First-principles data

NbTcSe4 in Cm by r²SCAN+rVV10 → energy above hull 58 meV/atom, cohesive energy 4.78 eV/atom, states at Fermi level 0.36 per eV per atom, unenhanced Sommerfeld coefficient 5.10 mJ/(mol K²), density 6.62 g/cm³
NaPdO(AsO<sub>4</sub>) in C2/c by r²SCAN → energy above hull 39 meV/atom, cohesive energy 3.93 eV/atom, states at Fermi level 0.21 per eV per atom, unenhanced Sommerfeld coefficient 3.84 mJ/(mol K²), density 5.00 g/cm³
amorphous Al<sub>0.4</sub>Si<sub>0.4</sub>Ca<sub>0.2</sub>O<sub>1.6</sub> by r²SCAN+rVV10 (remark: a learned potential made the glass) → vibrational entropy at 300 K 1.83 k_B per atom, zero-point energy 92.1 meV/atom
amorphous Sb<sub>0.29</sub>Se<sub>0.71</sub> by r²SCAN+rVV10 → vibrational entropy at 300 K 5.41 k_B per atom, zero-point energy 22.2 meV/atom
M-fergusonite TbNbO<sub>4</sub> by r²SCAN → isochoric heat capacity (50 K) 18.0 J/(mol K), isochoric heat capacity (100 K) 49.2 J/(mol K), isochoric heat capacity (200 K) 91.2 J/(mol K), isochoric heat capacity (298 K) 113.4 J/(mol K), isochoric heat capacity (600 K) 138.0 J/(mol K), isochoric heat capacity (1000 K) 145.2 J/(mol K)
Ba<sub>2</sub>Fe<sub>2</sub>Rh<sub>2</sub>BiAs<sub>3</sub> in C2 by PBEsol+DMFT → electronic heat capacity coefficient γ 21.42 mJ/(mol K²)
YbBr<sub>2</sub> in Pbcn by r²SCAN+rVV10 → vibrational entropy (50 K) 33.0 J/(mol K), vibrational entropy (100 K) 70.5 J/(mol K), vibrational entropy (200 K) 117.9 J/(mol K), vibrational entropy (298 K) 146.7 J/(mol K), vibrational entropy (600 K) 198.6 J/(mol K), vibrational entropy (1000 K) 236.7 J/(mol K)
Ru<sub>2</sub>HfIn in P4/mmm by r²SCAN → energy above hull 37 meV/atom, cohesive energy 5.83 eV/atom, states at Fermi level 0.57 per eV per atom, unenhanced Sommerfeld coefficient 5.40 mJ/(mol K²), density 12.37 g/cm³, formation energy with spin-orbit coupling -0.500 eV/atom
CaLa<sub>3</sub>Zn<sub>2</sub> in P4/mmm by r²SCAN → energy above hull 21 meV/atom, cohesive energy 3.02 eV/atom, states at Fermi level 0.66 per eV per atom, unenhanced Sommerfeld coefficient 9.30 mJ/(mol K²), density 5.19 g/cm³
tetradymite-type Bi<sub>2</sub>Te<sub>2</sub>Se in R-3m by r²SCAN+rVV10 → isochoric heat capacity (50 K) 74.5 J/(mol K), isochoric heat capacity (100 K) 107.5 J/(mol K), isochoric heat capacity (200 K) 120.0 J/(mol K), isochoric heat capacity (298 K) 122.5 J/(mol K), isochoric heat capacity (600 K) 124.0 J/(mol K), isochoric heat capacity (1000 K) 124.5 J/(mol K)
AgMg<sub>2</sub>WO<sub>6</sub> in P1 by r²SCAN → isochoric heat capacity (50 K) 28 J/(mol K), isochoric heat capacity (100 K) 76 J/(mol K), isochoric heat capacity (200 K) 152 J/(mol K), isochoric heat capacity (298 K) 192 J/(mol K), isochoric heat capacity (600 K) 232 J/(mol K), isochoric heat capacity (1000 K) 243 J/(mol K)
Ni<sub>2</sub>Te in Cmcm, +1.5% biaxial strain in the (010) plane by PBEsol+DMFT → electronic heat capacity coefficient γ 11.967 mJ/(mol K²)
LaCoNi in Imma by r²SCAN → energy above hull 88 meV/atom, cohesive energy 4.52 eV/atom, states at Fermi level 0.48 per eV per atom, unenhanced Sommerfeld coefficient 3.42 mJ/(mol K²), density 8.61 g/cm³
TmAuIn in P-62m by r²SCAN (remark: 4f levels left out) → energy above hull 0.0 meV/atom, states at Fermi level 0.31 per eV per atom, unenhanced Sommerfeld coefficient 2.19 mJ/(mol K²), density 12.11 g/cm³, formation energy with spin-orbit coupling -0.865 eV/atom
LaY<sub>2</sub>Ag<sub>4</sub>Sn<sub>4</sub> in Immm by r²SCAN → energy above hull 0.0 meV/atom, cohesive energy 3.92 eV/atom, states at Fermi level 0.22 per eV per atom, unenhanced Sommerfeld coefficient 5.7 mJ/(mol K²), density 7.72 g/cm³, formation energy with spin-orbit coupling -0.584 eV/atom
NiAuIn<sub>2</sub> (11-20) surface in P-3m1, 4.2 Å film by PBEsol+DMFT → electronic heat capacity coefficient γ 6.512 mJ/(mol K²)